Calculated properties

With LDA, we obtain for L12 Co₃Pt a density of states within about 0.2 eV of the Fermi level of 1.272 states/eV per atom, a mean Fermi velocity of 3.269 10⁵ m/s, a spin polarisation near the Fermi level of -50.06 %, a shear modulus (Hill average) of 127.0 GPa, a Young's modulus (Hill average) of 327.7 GPa and an elastic constant C11 of 357.9 GPa.

Calculations on RhLi₂Cs₂O₄ [No. 71] (+1% biaxial strain parallel to (001)) with GGA-PBEsol yield a density of states within about 0.2 eV of the Fermi level of 0.398 states/eV per atom, a spin polarisation near the Fermi level of -90.09 %, a largest spin moment on one atom of 0.536 μB, an energy relative to the unstrained cell of 1.074 meV/atom and a mean in-plane stress, positive in tension of 1.432 GPa.

With r²SCAN, we obtain for AuCu4Ag [F-43m] (on the lattice of AuCu4In) a density of states within about 0.2 eV of the Fermi level of 0.313 states/eV per atom.

Calculations on AlZn₃ [No. 187] with LDA yield a density of states within about 0.2 eV of the Fermi level of 0.369 states/eV per atom.

With GGA-PBEsol, we obtain for GaAlNb₆C₂ [No. 38] (under biaxial strain of +3% in the (010) plane, other dimensions fixed) (remark: doubtful: the average over energy may be far from the value at the Fermi level itself, and can even change the other way) a density of states within about 0.2 eV of the Fermi level of 0.473 states/eV per atom.

Calculations on Zn₂WZr₅ [No. 139] (with the lattice vectors of Ti₅WZn₂) with LDA yield a density of states within about 0.2 eV of the Fermi level of 0.823 states/eV per atom.

With mBEEF, we obtain for SrNiO2 [Cmcm] (on the lattice of SrZnO2) a density of states within about 0.2 eV of the Fermi level of 0.286 states/eV per atom, a spin polarisation near the Fermi level of -99.11 % and a largest spin moment on one atom of 1.594 μB.

Calculations on Ge₃Sn₄ [No. 164] with LAK yield a density of states within about 0.2 eV of the Fermi level of 0.447 states/eV per atom.

With HSE, we obtain for RuRhGa2 [P4/mmm] a density of states within about 0.2 eV of the Fermi level of 0.198 states/eV per atom and a mean Fermi velocity of 10.72 10⁵ m/s.

Calculations on a (001)-oriented film of SnPd₂Ca (slab thickness of about 11 Å, indexed in the ordered cell, Ca atoms nearest the surface replaced with Cd) with HSE12 yield a density of states within about 0.2 eV of the Fermi level of 0.348 states/eV per atom.

Calculations on the (1 0 0) face of Co₂Ti₂Y [No. 139] (slab thickness = 4.1 Å) with LDA yield a density of states within about 0.2 eV of the Fermi level of 0.977 states/eV per atom.

With HSEsol+SOC, we obtain for In₄AuLiSr₂ [No. 38] a density of states within about 0.2 eV of the Fermi level of 0.323 states/eV per atom.

Calculations on IrYGe₂ [No. 63] (with the lattice vectors of YCoGe₂) with rMS-RPBEl yield a density of states within about 0.2 eV of the Fermi level of 0.405 states/eV per atom.

With HISS, we obtain for the (10-10) surface of HfZr2Co3 [P-3m1] (11.5 Å film) a density of states within about 0.2 eV of the Fermi level of 0.356 states/eV per atom, a spin polarisation near the Fermi level of 28.82 % and a largest spin moment on one atom of 1.740 μB.

Calculations on Ni₂Ta [No. 227] with WC yield a density of states within about 0.2 eV of the Fermi level of 1.419 states/eV per atom.

With r2SCAN-L, we obtain for In₂SnPd [No. 65] a density of states within about 0.2 eV of the Fermi level of 0.546 states/eV per atom and a mean Fermi velocity of 7.344 10⁵ m/s.